Mg$_2$Si$_2$AsP$_3$ (C2); diffusion Monte Carlo on cohesion (with LDA's fixed nodes); DMC atomization energy per atom 3.71 eV atom⁻¹
trigonal Se (P3$_1$21); diffusion Monte Carlo on cohesion (with LDA's fixed nodes); DMC atomization energy per atom 2.47 eV atom⁻¹; vs expt.: cohesive energy 227.2 kJ/mol (standard enthalpy of atomization)